According to rVV10, Zr3Ti2S10 (space group C2/m, #12) has a mean spacing of the layers of 5.802 Å.
At the MACE-MPA-0 (machine-learned potential) level, FeAlSi (space group C2/m, #12) shows a lowest optical phonon at the zone centre (negative if imaginary) of 126.6 cm⁻¹.
According to r2SCAN meta-GGA, AgScSe2 (space group P212121, #19) has a mean phonon frequency (Ag) of 67 cm-1, a mean phonon frequency (Sc) of 178 cm-1 and a mean phonon frequency (Se) of 139 cm-1.
At the r2SCAN+rVV10 and HSE06 level, CuCdCl4·4H2O (space group P-1, #2) shows a strongest infrared line of 3286 cm-1, a strongest infrared line's intensity of 4661 km/mol, a total infrared intensity of 14971 km/mol and a highest polar longitudinal frequency of 3674 cm-1.
At the DFT-LDA level, NbWCr2 (space group Fm-3m, #225) shows a formation energy of 0.01 eV per atom.
According to r2SCAN+U, CrV3Sb2(PO4)6 (space group P1, #1) has a mean Bader charge (Cr) of 2.00 e, a mean Bader charge (V) of 2.09 e, a mean Bader charge (Sb) of 2.10 e, a mean Bader charge (P) of 3.89 e and a mean Bader charge (O) of -1.49 e.
According to r2SCAN meta-GGA, Cu3FeS4 (space group P-43m, #215) (at 300 K) has a cubic forces at classical thermal displacements percent of harmonic of 24, a four phonon percent of heat carrying phonons scattering of 25 and a tunnelling percent of conductivity of 1.
According to r2SCAN meta-GGA, CoRu6Ga (space group P4/mmm, #123) has a volume of 13.3 Å³ per atom.
According to r2SCAN+U, KCrV2O7 (space group P2/c, #13) has a mean on site force constant (K) of 30 N/m, a mean on site force constant (Cr) of 358 N/m, a mean on site force constant (V) of 626 N/m and a mean on site force constant (O) of 257 N/m.
According to HSE06 hybrid DFT, AgGaAl4S8 (space group F-43m, #216) has a calculated band gap of 1.23 eV.
At the r2SCAN meta-GGA level, Zr2AlSi (space group Amm2, #38) shows a colour CIELAB (L*) of 74, a colour CIELAB (a*) of -1, a colour CIELAB (b*) of 1 and a colour CIELAB (C*) of 1.
According to r2SCAN+rVV10, C12H8Cl2N2O4S (space group P-1) has an energy above hull of 424 meV/atom, a cohesive energy of 4.91 eV/atom and a density of 1.71 g/cm³.
At the DFT (PBEsol) level, Ba2PtSe (space group P4/mmm, #123) shows a calculated band gap of 1.18 eV.
According to AM05, Cs2LiCrF6 (space group P-3m1, #164) (remark: doubtful: differences from other cells or methods may come from unequal k-meshes, smearings or other settings) has a largest spin moment on one atom of 2.344 μB.
At the r2SCAN+rVV10 level, Immm V3B4(001) on Pnma BaI2(100) shows a shortest distance across of 2.73 Å and an interface dipole of 0.323 eV.
According to r2SCAN with spin–orbit coupling, electrons in Sr2ZnMoO6 (space group I4/m, #87) has a Seebeck coefficient at 900 K (doping 1e+18 per cm³) of -815 μV/K, a Seebeck coefficient at 900 K (doping 1e+19 per cm³) of -617 μV/K, a Seebeck coefficient at 900 K (doping 1e+20 per cm³) of -419 μV/K and a Seebeck coefficient at 900 K (doping 1e+21 per cm³) of -226 μV/K.
At the r2SCAN+rVV10 shifted to the HSE06 gap level, C8H10K4O13 (space group C2, #5) shows an onset of direct absorption at 1 per μm of 6.43 eV, a calculated onset above band gap of 0.11 eV, an onset of direct absorption at 10 per μm of 6.70 eV, a direct absorption at 589 nm of 0.00 per μm and an efficiency of an ideal solar cell 0.5 μm thick by direct absorption of 0.0 %.
According to PET-OMat-S (machine-learned potential), Nb3Ni (space group Pm-3n, #223) has a longitudinal speed of sound in a polycrystal of 5.697 km/s, a transverse speed of sound in a polycrystal of 2.973 km/s and an elastic Debye temperature of 388.4 K.
At the r2SCAN meta-GGA level, CuP2O6 (space group C2/c) shows a rms displacement along one axis at 298 K (Cu) of 0.091 Å, a rms displacement along one axis at 298 K (P) of 0.082 Å and a rms displacement along one axis at 298 K (O) of 0.116 Å.
According to DFT (PBEsol), HfCuZn4 (space group P6/mmm, #191) has a resistivity times mean free path, ρλ (in the basal plane) of 13.69 10⁻¹⁶ Ω m², a resistivity times mean free path, ρλ (along c) of 7.677 10⁻¹⁶ Ω m², a Poisson's ratio (Hill average) of 0.361, a longitudinal speed of sound in a polycrystal of 4.199 km/s, a transverse speed of sound in a polycrystal of 1.956 km/s and an elastic Debye temperature of 268.4 K.
According to r2SCAN+rVV10, CsTl5Br6 (space group C2/m, #12) has a formation energy of -1.10 eV per atom.
At the r2SCAN meta-GGA level, the Cl 2p core level of finnemanite (Pb5As3O9Cl) (reference: BiOCl, in space group 129) shows a binding energy from the valence band top of 196.03 eV, a binding energy shift of 0.53 eV, an initial state part of the shift of 0.46 eV and a screening part of the shift of 0.07 eV.
At the r2SCAN+rVV10 level, InSn5Se6 (space group C2/m, #12) shows a mean Bader charge (In) of 0.83 e, a mean Bader charge (Sn) of 0.92 e and a mean Bader charge (Se) of -0.90 e.
In the lab, Na2ZrSi4O11 (C2/c) shows a refractive index of 1.623 (monoclinic, at 589 nm). According to r2SCAN shifted to the HSE06 gap, Na2ZrSi4O11 (space group C2/c, #15) has a refractive index at 589 nm (at 3° from a) of 1.60, a refractive index at 589 nm (nearly perpendicular to the ab plane) of 1.62 and a refractive index at 589 nm (along b) of 1.62.